SevenNet-0 (machine-learned potential) run on Pt₂Ta₅ (I4/mmm) finished: lowest optical phonon at the zone centre (negative if imaginary) = 41.65 cm⁻¹
r2SCAN+rVV10 run on R32 Ni3S2(10-11) on P-3m1 Pr2O2S(01-11) finished: shortest distance across = 1.98 Å, interface dipole = 1.33 eV
r2SCAN+rVV10 run on ordered ZnTe₀.₅Se₀.₅ (P3m1), at 300 K finished: frequency below which heat is carried in 100 nm grains (50%) = 56 cm-1, frequency below which heat is carried in 100 nm grains (90%) = 99 cm-1
r2SCAN-L run on ordered ZnS₀.₅Se₀.₅ (I4̄2d), +1% biaxial strain in the (110) plane, other dimensions held finished: energy relative to the unstrained cell = 2.153 meV/atom, mean in-plane stress, positive in tension = 1.734 GPa
hybrid DFT (HSE06) run on BeO (P42/mnm), C on O's site finished: transition level above valence band (+1/0) = 2.61 eV, transition level below conduction band (+1/0) = 6.53 eV, transition level above valence band (0/-1) = 4.29 eV, transition level below conduction band (0/-1) = 4.85 eV, transition level above valence band (-1/-2) = 4.84 eV, transition level below conduction band (-1/-2) = 4.30 eV
DFT (r2SCAN) run on SmFeSb3 (Pbcm) finished: plasma frequency = 2.31 eV, rms Fermi velocity = 3.70 ×10⁵ m/s, resistivity times mean free path = 42.0 ×10⁻¹⁶ Ω m², lowest plasma frequency = 0.59 eV, highest plasma frequency = 3.00 eV, resistivity times mean free path along best axis = 23.5 ×10⁻¹⁶ Ω m²
hybrid DFT (HSE06) run on CuIn (P6₃/mmc), +1.5% uniaxial strain along [1-100] (remark: doubtful: the k-mesh, or the interpolation on it, may be too coarse) finished: lowest optical phonon at the zone centre (negative if imaginary) = 96.21 cm⁻¹
r2SCAN+rVV10 run on C9H7ClO2 (P21/c) finished: formation energy = 0.02 eV/atom
DFT-PBEsol run on Mn₂O₆SbSc (R3) (remark: not the ground state) finished: lowest optical phonon at the zone centre (negative if imaginary) = 124.6 cm⁻¹
r2SCAN+rVV10 run on HgI₃K₃ (R3̄) finished: mean Bader basin volume (K) = 23.1 Å³, mean Bader basin volume (Hg) = 43.9 Å³, mean Bader basin volume (I) = 58.7 Å³
PBEsol+DMFT run on Ga₄MgV₂ (I4/mmm) finished: largest lasting moment of a d shell in the paramagnet = 0.547 μB, largest instantaneous moment of a d shell = 1.982 μB, mass enhancement of the quasiparticles = 1.588
r2SCAN shifted to the HSE06 gap run on O₂₄P₆SbTa₃ (R3) finished: refractive index at 589 nm (across c) = 1.82, refractive index at 589 nm (along c) = 1.81
r2SCAN+rVV10 with HSE06 band edges run on tetragonal CaO₂ (001) with a tetragonal AlInAs₂ (112) [zincblende (110)] overlayer finished: valence offset (film less substrate) = 1.76 eV, conduction offset (film less substrate) = -1.95 eV
DFT (r2SCAN) run on NbN (Fm-3m), dilute Se solute (remark: it replaces N) finished: heat of solution at saturation = 3.21 eV, change of volume = 16.2 Å³ per solute atom
DFT-PBEsol run on CsLaSeTe (R3m) (remark: without LO-TO splitting) finished: highest zone-center phonon frequency = 151 cm-1
r2SCAN + spin-orbit coupling run on Al₄Co₃Pt (P4/mmm) finished: orbital moments (spins along a, Pt) = 0.022 μB, orbital moments (spins along b, Pt) = 0.012 μB
hybrid DFT (HSE06) run on RbNbO₃ (rubidium niobate) (P4mm) finished: calculated least direct gap = 4.07 eV
hybrid DFT (HSE06) run on BaCu₂Se₄Zr (I222) finished: calculated least direct gap = 2.02 eV, calculated band gap with spin-orbit coupling = 1.79 eV
PET-OMat-S+D3(BJ) (machine-learned potential) run on HSbTe₂ (C2/m) finished: lowest optical phonon at the zone centre (negative if imaginary) = 35.66 cm⁻¹
DFT (r2SCAN) run on Ta₃W₅ (R32) finished: reflectance at 589 nm = 61.80 %, refractive index at 193 nm = 2.122, extinction coefficient at 193 nm = 2.806
DFT (r2SCAN) run on C₄MoSi₃ (Cm) finished: density of states within about 0.2 eV of the Fermi level = 0.255 states/eV per atom
r2SCAN+U run on Cr₂MgO₁₆P₄Sb₂ (P1̄) finished: effective density of valence states at 300 K = 8.2e+20 per cm³, distance to the next valence band of its spin = 0.00 eV, distance to the valence top of the other spin = 1.47 eV
DFT (r2SCAN) run on Au₃Hf₄Mo (P4/mmm) finished: net magnetic moment = 0.00 μB/atom
hybrid DFT (HSE06) run on Fe3Ru4Si (I4/mmm) finished: net magnetic moment = 0.00 μB/atom